DFT results

When a (10-10)-oriented MoZrP surface (P-62m) (outermost layer Zr, subsurface P) is calculated with r2SCAN, the E_surf is 2.33 J m-2. When a (001)-oriented Sc2Sb surface (P4/nmm) (outermost layer Sc, subsurface Sb) is calculated with r2SCAN, the E_surf is 0.84 J m-2. When a (-111)-oriented MoLuO4 surface (P-1) is calculated with r2SCAN, the E_surf is 1.02 J m-2. When a (211)-oriented AuAg3Se2 surface (I4132) is calculated with r2SCAN, the E_surf is 0.44 J m-2. We ran r²SCAN+U on the (100) surface of In2VO5 (Pna21) (ending in 2 O over InV) and found that its E_surf is 1.19 J m-2. When a (11-1)-oriented Fe2Bi5O12 surface (C2/m) is calculated with r2SCAN, the E_surf is 0.29 J m-2. When a (011)-oriented V2TiC2 surface (Immm) (outermost layer V, subsurface C) is calculated with r2SCAN, the E_surf is 2.75 J m-2. When a (100)-oriented PdMnSb6 surface (C2/m) is calculated with r2SCAN, the E_surf is 0.53 J m-2. We ran HSE06 on the (110) surface of Zr4Zn3Al (P4/mmm) (4.3 Å film) (remark: doubtful: it includes the strain energy of another functional's geometry) and found that its E_surf is 1.73 J m-2. We ran r2SCAN on the (100) surface of Ni3Pt (P4/mmm) (ending in half a plane of Ni over NiPt) and found that its E_surf is 2.14 J m-2. We ran r²SCAN+U on a (010)-oriented VMnCuO4 surface (Cmcm) (outermost layer a half layer of O, subsurface Cu, V, 2 O, 2 Mn, 2 O, V, Cu and 4 O) and found that its E_surf is 0.51 J m-2. When a (100)-oriented Cu2BiSbSe4 surface (Pmn21) is calculated with r²SCAN+D4, the E_surf is 0.44 J m-2. We ran r²SCAN+rVV10 on the (110) surface of SrZnF4 (Cmc21) and found that its E_surf is 0.82 J m-2. We ran r²SCAN+U on the (001) surface of K2Ni(H2P2O7)2·2H2O (P-1) (ending in O over H, O and HO) and found that its E_surf is 0.19 J m-2. We ran MACE-MPA-0 (machine-learned potential) on the (110) surface of TiTcCoSn (F-43m) (6.5 Å film) and found that its E_surf is 1.82 J m-2. When the (100) surface of In5As3S3 (Pmm2) is calculated with r2SCAN, the E_surf is 0.49 J m-2.